DFT results

| compound | space group | functional | remark | result |
|---|---|---|---|---|
| RuNi4Al5 | P4/mmm, #123 | DFT-HSE06 | - | electronic density of states near the Fermi level (within about 0.2 eV) 0.313 states/eV per atom |
| AgAsO3 | C2/m, #12 | r2SCAN + spin-orbit coupling | The undoped crystal's own electrons and holes change the coefficient by 10 μV/K or more up to 10¹⁹ per cm³ at 900 K, and the second set's often at heavier doping and lower temperature too. Those values, of which some even have their sign reversed, hang on the gap, and on giving electrons and holes the same relaxation time. r2SCAN usually makes a gap too narrow. HSE06 gives these bands a gap of 1.97 eV | thermoelectric power of the undoped crystal at 600 K -442 μV/K; thermoelectric power of the undoped crystal at 900 K -326 μV/K |